DFT results

According to HSE06, NaGa2I8 (space group C2/m) has a computed band gap of 0.00 eV.
At the r2SCAN+U level, CoFeSb₄O₁₂ (space group #65) shows a largest on-site spin moment (sphere-integrated) of 3.47 μ_B.
According to MS-B86bl, Ti₄CrMoPt₂ (space group #123) (remark: doubtful: the cells may be in different spin or electronic states, so their differences needn't come from the stated change) has a cell volume per atom of 15.1 Å³ per atom.
According to r2SCAN+SOC, NiRh₃ (space group #139) has a spin magnetization μ₀M of 0.39 T.
According to OFR2, Zr₁₀NbW (space group #2) (remark: doubtful: it includes the strain energy of another functional's geometry) has a formation energy per atom of 0.07 eV/atom.
According to r²SCAN, Hf₂FeCo₂IrAl₂ (space group #115) has a DOS at the Fermi level of 0.25 per eV per atom.
At the r²SCAN level, Li7CrN4 (space group P42/nmc) shows a formation energy per atom of -0.73 eV/atom.
At the r2SCAN+U level, Ni₃Se₄O₁₀Cl₂ (space group #12) (temperature: 300 K) shows a cutoff frequency for 50% of the phonon heat transport in 100 nm grains of 49 cm⁻¹.
According to optB88-vdW, Ba₃BiAs₄ (space group #71) (remark: without LO-TO splitting) has a highest-frequency Γ mode without LO–TO splitting of 216 cm⁻¹.
At the r2SCAN+rVV10 level, a W(110) coating on LaPO₄(010) shows an interfacial distance of 2.18 Å.
According to r²SCAN, V₂Ga₃Al₄ (space group #12) has a L* of 80, a CIELAB a* of 0.00, a yellowness (b*) of 1 and a CIE 1976 a,b chroma of 1.
At the HSE06+SOC level, holes in In2GeS4 (space group Pnma) shows a peak relaxation-time-normalized power factor at room temperature with S at least 100 μV K⁻¹ in absolute value of 6.0 ×10¹⁰ W/(m K² s).
According to v2-sregTM, RaCrS₂ (space group #129) (magnetic ordering: ferromagnetic) has a density of electronic states g(E) within roughly 0.4 eV on either side of the Fermi level of 0.210 states/eV per atom, a spin polarization ratio near the Fermi energy of 91.86 % and a largest atomic spin magnetic moment of 3.585 μ_B.
According to HSE06, InAl₃Sb₂As₂ (space group #38) has a CBM effective mass of 0.13 m0.
According to r2SCAN+rVV10, SbF₄ (space group #14) has a mh* (∥ b) of 3.3 m0, a valence-band hole effective mass at an angle of 15° to the reciprocal axis c* of 4.7 m0 and a hole eff. mass (15° from a) of 11 m0.
At the PBE0 level, the Si_{B}–C_{B} complex in c-BN shows a pairing energy (positive means attraction) for C_{B}⁺ + Si_{B}⁺ → (C_{B}–Si_{B})²⁺ of -0.82 eV and a pairing energy (positive means attraction) for C_{B}⁻ + Si_{B}⁺ → (C_{B}–Si_{B})⁰ of 1.95 eV.
According to r²SCAN, Ho2Ni3Si5 (space group Ibam) (remark: metallic, and in good metals electrons carry most of the heat) has a Pugh's ratio B/G of 1.75, a longitudinal sound velocity of 5.96 km s⁻¹, a S-wave velocity VS of 3.40 km s⁻¹, a vm of 3.78 km s⁻¹, a TD of 459 K and a κ_min of 1.2 W/m-K.
According to r²SCAN, Ce₂Ir₅B₄ (space group #69) has an electric field gradient (EFG) Vzz at boron nuclei of 0.78 ×10²¹ V/m², an electric field gradient asymmetry η at the boron nucleus of 0.65, a magnitude of CQ(B) of 0.769 MHz and a highest B NQR frequency of 0.411 MHz.
At the r2SCAN+rVV10 level, I4/mmm In(101) on P4/nmm LaOCl(001) (remark: this method failed a lab check: work of separation) shows a W_sep of 0.260 J/m^2.
At the M08-HX level, CdZn₅STe₃Se₂ (space group #6) (using the MgZn₅STe₃Se₂ cell parameters) shows a computed direct band gap of 4.069 eV.
According to r²SCAN, ZrTiN2 (space group P4/mmm) has an electrical resistivity at 300 K of 25.0 micro-ohm cm.
At the r2SCAN+rVV10 level, MnAs(101̄0) [P6₃/mmc]/Ca₂SnO₄(101) [Pbam] (remark: this method failed a lab check: work of separation) shows a W_sep of 0.82 J/m^2.
According to HSE06, Na₃Ag₂SbO₆ (space group #12) has a computed band gap of 1.97 eV.
According to HSE06+SOC, electrons in BaMo2TeO9 (space group P21) (remark: The electrons are so heavy that they may hop rather than move in bands, which the calculation assumes) has a thermoelectric power at 600 K and a carrier density of 1e+18 cm⁻³ of -813 μV K⁻¹, a thermoelectric power at 600 K and a carrier density of 1e+19 cm⁻³ of -614 μV K⁻¹, a thermoelectric power at 600 K and a carrier density of 1e+20 cm⁻³ of -416 μV K⁻¹ and a thermoelectric power at 600 K and a carrier density of 1e+21 cm⁻³ of -213 μV K⁻¹.